Calculated properties

Tersoff (force field) gives ordered Ge0.125Si0.875 (Pmm2, No. 25) a volume of the unit cell (8 atoms) of 162.7 Å³ and a volume per atom of 20.33 Å³.

DFT (PBEsol) gives PuAu5 (P6/mmm, No. 191) a unit cell volume (6 atoms) of 120.6 Å³.

r²SCAN+rVV10 predicts that In6GaAs7 (R3, No. 146) has a volume of the conventional unit cell (hexagonal axes) of 1144 Å³ and a number of formula units Z of 3.

HISS gives Ba2ZrMnO6 (Fm-3m, No. 225) (remark: not the ground state) a volume of the unit cell of 515.7 Å³, a number of atoms in the cell of 40 and a volume per atom of 12.89 Å³.

hybrid DFT (HSE06) predicts that SnSO4 (stannous sulfate) (Pnma, No. 62) has a volume of the unit cell of 392.9 Å³ and a number of atoms in the cell of 24.

DFT (PBEsol) gives Y3PtZn3Si2 (P-62m) a unit cell volume (Z = 1) of 167.6 Å³ and a volume per atom of 18.62 Å³.

SevenNet-l3i5 (machine-learned potential) predicts that K4ZnP2 (R-3m, No. 166) has a cell volume V (hexagonal axes) of 733.6 Å³, a number of atoms in the cell of 21 and a volume per atom of 34.94 Å³.

r²SCAN+rVV10 gives RuAu3 (Pm-3m, No. 221) a cell volume V of 65.15 Å³ and a number of atoms in the cell of 4.